Calculated properties

Crystal & Space group & Method & Result \\
\hline
rhombohedral calcium zirconium borate (CaZr(BO₃)₂) & R3̄ & PBE0 & net magnetic moment 0.00 μB/formula unit \\
orthorhombic Ta₃V & Pmm2 & DFT-r2SCAN & total spin moment per formula unit 0.00 μB \\
tetragonal GaRuO₄ & P4̄2₁m & SCAN & magnetic moment 0.00 μB/formula unit \\
triclinic Pb₇PtZr₈O₂₄ & P1 & B3LYP & magnetic moment per formula unit 0.00 μB \\